Calculations on Ti$_{3}$S$_{5}$Te [#157] with PBEsol+DMFT yield an electronic specific heat coefficient of 2.871 mJ/(mol K²).